r2SCAN run on W2ZnO4 (space group Fd-3m, cubic), (111) biaxial strain, ε = -1.5% finished: lowest zone-center optical phonon frequency (negative if imaginary) = -408.1 cm-1